HfNbCN in I41md by DFT (PBEsol) => lowest optical phonon at the zone centre (negative if imaginary) 151.3 cm⁻¹
hcp Hf by CHGNet 0.3.0 (machine-learned potential) => lowest optical phonon at the zone centre (negative if imaginary) 35.05 cm⁻¹
MgCN₂ in R3̄m by DFT-LDA => lowest optical phonon at the zone centre (negative if imaginary) 265.4 cm⁻¹
Nb₂TaCN₂ in P6̄m2 by SevenNet-l3i5 (machine-learned potential) => lowest optical phonon at the zone centre (negative if imaginary) 107.2 cm⁻¹
antifluorite SnMg₂ in Fm3̄m by SCAN => lowest optical phonon at the zone centre (negative if imaginary) 190.3 cm⁻¹
D022 TiAl3 in I4/mmm by SevenNet-l3i5 (machine-learned potential) => lowest optical phonon at the zone centre (negative if imaginary) 170.3 cm⁻¹
ordered NbAs₀.₅P₀.₅ in P6̄m2 by DFT (PBEsol) => lowest optical phonon at the zone centre (negative if imaginary) 209.4 cm⁻¹
CuIr₃ in P6̄m2 by r2SCAN meta-GGA => lowest optical phonon at the zone centre (negative if imaginary) 75.41 cm⁻¹, resistivity from phonons at 300 K (in the basal plane) 13.99 μΩ cm, resistivity from phonons at 300 K (along c) 22.61 μΩ cm, electron-phonon coupling constant λ 0.531, electrons' mean free path at 300 K 3.853 nm
rock-salt YS, under uniaxial strain of +2% in the [110] direction by PET-OMat-S (machine-learned potential) => lowest optical phonon at the zone centre (negative if imaginary) 278.4 cm⁻¹
alpha-AlLiO₂, -1% (0001) biaxial strain by PBE+D3(BJ) => lowest optical phonon at the zone centre (negative if imaginary) 273.2 cm⁻¹
GaB₂N₂P in I4̄m2 by DFT-LDA => lowest optical phonon at the zone centre (negative if imaginary) 227.9 cm⁻¹
cubic Li₂S, +2.4% (110) biaxial strain by DFT (PBE) => lowest optical phonon at the zone centre (negative if imaginary) 279.0 cm⁻¹, mean electronic relative permittivity 3.864